Simulation summary

orthorhombic Ti-Nb-Au-Zn compound TiNbAuZn [Pmmm]
functional: DFT (r2SCAN)
Zn 3d electron count per atom (filled states): 9.9
zinc 3d band centre (filled states only, Fermi level at zero): -7.28 eV

monoclinic Sr-Ca-Sn compound SrCaSn [P21/m]
functional: DFT (r2SCAN)
Sn 5s electron count per atom (filled states): 1.7
normalized first moment of the occupied Sn 5s projected density of states about the VBM: -6.53 eV
Sn 5p electron count per atom (filled states): 4.5
normalized first moment of the occupied Sn 5p projected density of states about the VBM: -1.05 eV

KY(SO4)2 [P-3]
functional: DFT (r2SCAN)
K 3p electron count per atom (filled states): 6.0
normalized first moment of the occupied K 3p projected density of states about the VBM: -10.81 eV
Y 4d electron count per atom (filled states): 1.1
normalized first moment of the occupied Y 4d projected density of states about the VBM: -4.07 eV
S 3p electron count per atom (filled states): 1.2
normalized first moment of the occupied S 3p projected density of states about the VBM: -5.90 eV

monoclinic La2CuZrO6 (lanthanum copper zirconium oxide) [P21/m]
functional: r2SCAN+U
La 5d electron count per atom (filled states): 1.1
normalized first moment of the occupied La 5d projected density of states about the VBM: -2.91 eV
La 4f electron count per atom (filled states): 0.2
normalized first moment of the occupied La 4f projected density of states about the VBM: -1.97 eV
Cu 3d electron count per atom (filled states): 9.2
normalized first moment of the occupied Cu 3d projected density of states about the VBM: -3.41 eV

monoclinic Sc-Zr-Mn compound ScZr2Mn9 [C2]
functional: DFT (r2SCAN)
Sc 3d electron count per atom (filled states): 1.9
scandium 3d band centre (filled states only, Fermi level at zero): -1.66 eV
Zr 4d electron count per atom (filled states): 3.3
zirconium 4d band centre (filled states only, Fermi level at zero): -1.74 eV
Mn 3d electron count per atom (filled states): 5.6
manganese 3d band centre (filled states only, Fermi level at zero): -3.13 eV

monoclinic Pd-Pt-Ga compound Pd4Pt3Ga [C2/m]
functional: DFT (r2SCAN)
Pd 4d electron count per atom (filled states): 9.3
palladium 4d band centre (filled states only, Fermi level at zero): -2.57 eV
Pt 5d electron count per atom (filled states): 9.0
platinum 5d band centre (filled states only, Fermi level at zero): -3.31 eV
Ga 4s electron count per atom (filled states): 1.1
gallium 4s band centre (filled states only, Fermi level at zero): -7.67 eV

hexagonal CsTbS2 (cesium terbium sulfide) [P63/mmc]
functional: r2SCAN+rVV10
Cs 5p electron count per atom (filled states): 5.9
normalized first moment of the occupied Cs 5p projected density of states about the VBM: -7.89 eV
Tb 5d electron count per atom (filled states): 1.8
S 3p electron count per atom (filled states): 4.9
normalized first moment of the occupied S 3p projected density of states about the VBM: -1.32 eV

monoclinic TlBaTaSe4 (thallium barium tantalum selenide) [P21/m]
functional: r2SCAN+rVV10
Tl 6s electron count per atom (filled states): 2.0
normalized first moment of the occupied Tl 6s projected density of states about the VBM: -3.99 eV
Tl 6p electron count per atom (filled states): 0.9
Ba 5p electron count per atom (filled states): 6.0
normalized first moment of the occupied Ba 5p projected density of states about the VBM: -12.34 eV
Ta 5d electron count per atom (filled states): 3.7

orthorhombic Y-Ag-In compound Y6Ag2In [Immm]
functional: DFT (r2SCAN)
Y 4d electron count per atom (filled states): 2.0
yttrium 4d band centre (filled states only, Fermi level at zero): -1.29 eV
Ag 4d electron count per atom (filled states): 9.7
silver 4d band centre (filled states only, Fermi level at zero): -5.47 eV
In 5s electron count per atom (filled states): 1.2
indium 5s band centre (filled states only, Fermi level at zero): -5.73 eV

Sc5Bi2As2 [Cmce]
functional: DFT (r2SCAN)
As 4s electron count per atom (filled states): 1.6
arsenic 4s band centre (filled states only, Fermi level at zero): -11.71 eV
As 4p electron count per atom (filled states): 4.0
arsenic 4p band centre (filled states only, Fermi level at zero): -3.78 eV

orthorhombic K2GeO3 [Cmc21]
functional: DFT (r2SCAN)
K 3p electron count per atom (filled states): 6.0
normalized first moment of the occupied K 3p projected density of states about the VBM: -11.63 eV
Ge 4s electron count per atom (filled states): 0.6
normalized first moment of the occupied Ge 4s projected density of states about the VBM: -6.52 eV
Ge 4p electron count per atom (filled states): 1.0
normalized first moment of the occupied Ge 4p projected density of states about the VBM: -3.23 eV

orthorhombic Rh-Pd-Pt compound RhPdPt14 [Amm2]
functional: DFT (r2SCAN)
Rh 4d electron count per atom (filled states): 8.1
rhodium 4d band centre (filled states only, Fermi level at zero): -2.73 eV
Pd 4d electron count per atom (filled states): 9.2
palladium 4d band centre (filled states only, Fermi level at zero): -2.96 eV
Pt 5d electron count per atom (filled states): 8.9
platinum 5d band centre (filled states only, Fermi level at zero): -3.40 eV

rhombohedral Ba4PuRu3O12 (barium plutonium ruthenium oxide) [R-3m]
functional: r2SCAN+U
Ru 4d electron count per atom (filled states): 5.9
ruthenium 4d band centre (filled states only, Fermi level at zero): -3.83 eV
O 2p electron count per atom (filled states): 4.9
oxygen 2p band centre (filled states only, Fermi level at zero): -3.98 eV

rhombohedral La-Pt-Au compound LaPtAu4 [R3m]
functional: DFT (r2SCAN)
Au 5d electron count per atom (filled states): 9.7
gold 5d band centre (filled states only, Fermi level at zero): -4.75 eV

monoclinic Cs2CaThS4 (cesium calcium thorium sulfide) [P2/m]
functional: r2SCAN+rVV10
Cs 5p electron count per atom (filled states): 6.0
normalized first moment of the occupied Cs 5p projected density of states about the VBM: -7.89 eV
Th 6d electron count per atom (filled states): 2.2
Th 5f electron count per atom (filled states): 0.6
normalized first moment of the occupied Th 5f projected density of states about the VBM: -0.89 eV
S 3p electron count per atom (filled states): 5.0

cubic Ti-Pd-Au-Zn compound TiPdAuZn [F-43m]
functional: DFT (r2SCAN)
Zn 3d electron count per atom (filled states): 10
zinc 3d band centre (filled states only, Fermi level at zero): -7.56 eV